We ran PBEsol+DMFT on monoclinic CoAg2Cu2Al5 (Cm, No. 8) and found that its γel is 7.72 mJ/(mol K²).
When AgC2N2H4S (P-1) is calculated with r²SCAN+rVV10, the S_vib at 50 K is 30 J/(mol K), the S_vib at 100 K is 69 J/(mol K), the S_vib at 200 K is 129 J/(mol K), the S_vib at 298 K is 174 J/(mol K), the S_vib at 600 K is 276 J/(mol K) and the S_vib at 1000 K is 370 J/(mol K).
When monoclinic La2AuAl (P2_1/m, No. 11) is calculated with DFT-r2SCAN, the energy above the convex hull is 67 meV/atom, the atomisation energy per atom is 4.34 eV per atom, the Fermi-level density of states is 0.66 per eV per atom, the unrenormalized Sommerfeld coefficient γ0 is 6.24 mJ/(mol K²), the ρ is 7.29 g/cc and the formation enthalpy with spin-orbit coupling is -0.638 eV per atom.
We ran PBEsol+DMFT on Co5Al4Ge (P4/mmm) and found that its γel is 23.98 mJ/(mol K²).
We ran DFT-r2SCAN on orthorhombic TlRhPaS3 (Cmcm, No. 63) and found that its energy above the convex hull is 0.0 meV/atom, its atomisation energy per atom is 5.01 eV per atom, its Fermi-level density of states is 0.16 per eV per atom, its unrenormalized Sommerfeld coefficient γ0 is 2.22 mJ/(mol K²), its ρ is 7.58 g/cc and its formation enthalpy with spin-orbit coupling is -1.199 eV per atom.
We ran r²SCAN+U on Cr2SnTeO8 (Cmmm) and found that its isochoric heat capacity CV at T = 50 K is 17 J/(mol K), its isochoric heat capacity CV at T = 100 K is 68 J/(mol K), its isochoric heat capacity CV at T = 200 K is 158 J/(mol K), its isochoric heat capacity CV at T = 298 K is 212 J/(mol K), its isochoric heat capacity CV at T = 600 K is 271 J/(mol K) and its isochoric heat capacity CV at T = 1000 K is 289 J/(mol K).
When NiGa2Cl8 (C2/c) is calculated with r²SCAN+U+rVV10, the S_vib at 50 K is 54 J/(mol K), the S_vib at 100 K is 141 J/(mol K), the S_vib at 200 K is 278 J/(mol K), the S_vib at 298 K is 375 J/(mol K), the S_vib at 600 K is 558 J/(mol K) and the S_vib at 1000 K is 696 J/(mol K).
We ran DFT-r2SCAN on Pd2B (Pnnm) and found that its isochoric heat capacity CV at T = 50 K is 19.2 J/(mol K), its isochoric heat capacity CV at T = 100 K is 38.1 J/(mol K), its isochoric heat capacity CV at T = 200 K is 54.6 J/(mol K), its isochoric heat capacity CV at T = 298 K is 63.0 J/(mol K), its isochoric heat capacity CV at T = 600 K is 71.4 J/(mol K) and its isochoric heat capacity CV at T = 1000 K is 73.5 J/(mol K).
When Ba2GaTe (Cmcm) is calculated with r²SCAN+rVV10, the energy above the convex hull is 67 meV/atom, the atomisation energy per atom is 3.73 eV per atom, the Fermi-level density of states is 0.07 per eV per atom, the unrenormalized Sommerfeld coefficient γ0 is 0.68 mJ/(mol K²), the ρ is 4.87 g/cc and the formation enthalpy with spin-orbit coupling is -1.235 eV per atom.
We ran DFT-r2SCAN on SrCrO4 (P21/c) and found that its S_vib at 50 K is 13.2 J/(mol K), its S_vib at 100 K is 42.6 J/(mol K), its S_vib at 200 K is 95.4 J/(mol K), its S_vib at 298 K is 136.2 J/(mol K), its S_vib at 600 K is 222.6 J/(mol K) and its S_vib at 1000 K is 294.0 J/(mol K).
We ran PET-OMAD-S (machine-learned potential) on B2 RuAl and found that its direction-averaged CLTE at 300 K is 8.295 10⁻⁶/K, its macroscopic Grüneisen parameter at 300 K is 1.818, its heat capacity Cp at 300 K is 44.98 J/(mol K) and its S_298.15 is 50.68 J/(mol K).
When orthorhombic LaMgGa6 (Pmm2, No. 25) is calculated with DFT-r2SCAN, the energy above the convex hull is 132 meV/atom, the atomisation energy per atom is 3.11 eV per atom, the Fermi-level density of states is 0.38 per eV per atom, the unrenormalized Sommerfeld coefficient γ0 is 7.20 mJ/(mol K²) and the ρ is 6.03 g/cc.
When tetragonal La2Pt4AlGe3 (P-4m2, No. 115) is calculated with DFT-r2SCAN, the energy above the convex hull is 19 meV/atom, the atomisation energy per atom is 5.67 eV per atom, the Fermi-level density of states is 0.52 per eV per atom, the unrenormalized Sommerfeld coefficient γ0 is 12.4 mJ/(mol K²), the ρ is 11.14 g/cc and the formation enthalpy with spin-orbit coupling is -1.071 eV per atom.
When monoclinic TiPt3Cu2 (P2/m, No. 10) is calculated with PBEsol+DMFT, the γel is 6.180 mJ/(mol K²).
When cubic Y2CuAu (Fm-3m, No. 225) is calculated with PET-OMAD-S (machine-learned potential), the min. optical phonon freq. at Γ (imag. as negative) is 58.14 cm-1, the direction-averaged CLTE at 300 K is 13.86 10⁻⁶/K, the macroscopic Grüneisen parameter at 300 K is 1.808, the heat capacity Cp at 300 K is 99.88 J/(mol K) and the S_298.15 is 186.76 J/(mol K).
We ran DFT-r2SCAN on orthorhombic Sc3AgAl (Cmcm, No. 63) and found that its energy above the convex hull is 48 meV/atom, its atomisation energy per atom is 3.99 eV per atom, its Fermi-level density of states is 0.69 per eV per atom, its unrenormalized Sommerfeld coefficient γ0 is 8.10 mJ/(mol K²) and its ρ is 4.27 g/cc.
When triclinic Ca(PF6)F (P-1, No. 2) is calculated with DFT-r2SCAN, the isochoric heat capacity CV at T = 50 K is 32.4 J/(mol K), the isochoric heat capacity CV at T = 100 K is 72.0 J/(mol K), the isochoric heat capacity CV at T = 200 K is 129.6 J/(mol K), the isochoric heat capacity CV at T = 298 K is 164.7 J/(mol K), the isochoric heat capacity CV at T = 600 K is 204.3 J/(mol K) and the isochoric heat capacity CV at T = 1000 K is 216.9 J/(mol K).
We ran DFT-r2SCAN on monoclinic La2RhAgIn (P2_1/m, No. 11) and found that its energy above the convex hull is 56 meV/atom, its atomisation energy per atom is 4.31 eV per atom, its Fermi-level density of states is 0.67 per eV per atom, its unrenormalized Sommerfeld coefficient γ0 is 7.90 mJ/(mol K²) and its ρ is 7.66 g/cc.
We ran PBEsol+DMFT on a hexagonal CrIr3(0001) slab (P6_3/mmc, No. 194) (6.4 Å slab) and found that its γel is 12.264 mJ/(mol K²).
When orthorhombic Ca3Ni2Al2 (Pbcm, No. 57) is calculated with DFT-r2SCAN, the energy above the convex hull is 96 meV/atom, the atomisation energy per atom is 3.54 eV per atom, the Fermi-level density of states is 0.60 per eV per atom, the unrenormalized Sommerfeld coefficient γ0 is 9.80 mJ/(mol K²) and the ρ is 3.17 g/cc.
We ran PET-MAD, harmonic, at constant volume, on a structure that the potential relaxed and DFT didn't on orthorhombic Sr2Mg3O5 (Cmcm, No. 63) and found that its lattice specific heat Cv at 298 K (harmonic phonons, ML potential) is 196 J/(mol K).
We ran PBEsol+DMFT on cubic TiReFe4 (F-43m, No. 216) and found that its γel is 71.64 mJ/(mol K²).
We ran r²SCAN+U on trigonal Ba3MnRu2O9 (P-3m1, No. 164) and found that its isochoric heat capacity CV at T = 50 K is 58 J/(mol K), its isochoric heat capacity CV at T = 100 K is 150 J/(mol K), its isochoric heat capacity CV at T = 200 K is 260 J/(mol K), its isochoric heat capacity CV at T = 298 K is 309 J/(mol K), its isochoric heat capacity CV at T = 600 K is 354 J/(mol K) and its isochoric heat capacity CV at T = 1000 K is 368 J/(mol K).
When orthorhombic TaNbNi6 (Pmm2, No. 25) is calculated with r²SCAN, harmonic, at constant volume, the r2SCAN harmonic phonon heat capacity at 298 K is 184.8 J/(mol K).